formula	space group	functional	intermediate-to-minimum plasma frequency ratio
Ca2 Hg2 Po1	P-3m1	r2SCAN	8.7
As1 La1 Ni1 O1	P4/nmm	r2SCAN	12.9